Compound & Space group & Functional & Remark & Result \\
\hline
NiAuSn$_2$ & P2$_1$/m & GGA-PBEsol & - & unit cell volume (Z = 2) 149.4 Å³; volume per atom 18.68 Å³ \\
rutile-type NiF$_2$ & - & GGA-PBE & doubtful & unit cell volume (6 atoms) 67.15 Å³; volume per atom 11.19 Å³ \\